Computed values

Compound  Space group  Case  Functional  Remark  Result
NaLiMnO3  C2/m  -  r2SCAN+U  -  electron effective mass m<sub>n</sub>* (density of states) 5.0 mₑ; conduction band effective density of states N<sub>c</sub> at 300 K 2.8e+20 cm⁻³; energy difference from the first conduction band to the next with the same spin 0.08 eV; hole eff. mass 4.3 mₑ; density of states effective mass of holes 9.4 mₑ; effective valence band density of states (300 K) 7.3e+20 cm⁻³
Sr<sub>3</sub>BaSeTe<sub>3</sub>  Amm2  (010)-plane biaxial strain: -2%  GLLB-SC  -  calculated min. direct gap 3.302 eV
Ca<sub>3</sub>CoC<sub>3</sub>N<sub>3</sub>  P6<sub>3</sub>/m  -  r²SCAN  -  absolute value of eQV_zz/h at the cobalt nucleus 4.20 MHz; highest ν<sub>NQR</sub>(Co) 0.899 MHz; electric field gradient V<sub>zz</sub> at C -5.13 ×10²¹ V/m²; C-site field-gradient asymmetry parameter 0.26; electric field gradient V<sub>zz</sub> at N 3.40 ×10²¹ V/m²; N-site field-gradient asymmetry parameter 0.96
MnFeRuAs  F-43m  -  HSE06  -  calculated VBM–CBM gap 0.00 eV
Cs2NaSmF6  Fm-3m  -  r²SCAN  4f levels left out  energy above the ground-state hull 0.0 meV per atom; ρ<sub>calc</sub> 4.84 g/cc
Zn<sub>2</sub>CuHf<sub>3</sub>  P4/mmm  -  r²SCAN  -  free-carrier plasma energy without interband screening 3.12 eV; smallest principal Drude plasma energy ħω_p 2.95 eV; lowest-energy plasmon 15.15 eV; percentage of solar radiation absorbed by an opaque slab 46 %; T<sub>vis</sub> of a 10 nm film 21 %; spectral extent of optical hyperbolicity 0.00 eV
MoSn<sub>3</sub>Ba<sub>4</sub>O<sub>12</sub>  I4/mmm  -  r2SCAN+U  -  electron effective mass m<sub>n</sub>* (density of states) 5.8 mₑ; conduction band effective density of states N<sub>c</sub> at 300 K 3.5e+20 cm⁻³; energy difference from the first conduction band to the next with the same spin 0.14 eV; hole eff. mass 6.8 mₑ; density of states effective mass of holes 8.0 mₑ; effective valence band density of states (300 K) 5.7e+20 cm⁻³
Ni<sub>2</sub>PdB  Cmcm  -  GAM  -  average volume per atom 10.3 Å³/atom